{"compound": "K₅BaNbAs₄", "space_group": "Cc", "method": "r2SCAN+rVV10", "arsenic 4s band centre (filled states only, valence band top at zero) [eV]": -9.20, "4p-projected electron count per As site in the occupied bands": 4.4, "arsenic 4p band centre (filled states only, valence band top at zero) [eV]": -1.11}
{"compound": "Na₃Ba₂EuBiSb₂", "space_group": "Amm2", "method": "r2SCAN+rVV10", "bismuth 6s band centre (filled states only, valence band top at zero) [eV]": -10.54, "6p-projected electron count per Bi site in the occupied bands": 4.6, "bismuth 6p band centre (filled states only, valence band top at zero) [eV]": -1.96, "5s-projected electron count per Sb site in the occupied bands": 1.7, "antimony 5s band centre (filled states only, valence band top at zero) [eV]": -8.75, "5p-projected electron count per Sb site in the occupied bands": 4.6}
{"compound": "Cs2TlBaBr5", "space_group": "Cmc21", "method": "r2SCAN+rVV10", "barium 5p band centre (filled states only, valence band top at zero) [eV]": -12.33, "4p-projected electron count per Br site in the occupied bands": 5.7, "bromine 4p band centre (filled states only, valence band top at zero) [eV]": -1.96}
{"compound": "Sb(SH)S", "space_group": "Pnma", "method": "r2SCAN+rVV10", "sulfur 3p band centre (filled states only, valence band top at zero) [eV]": -2.76}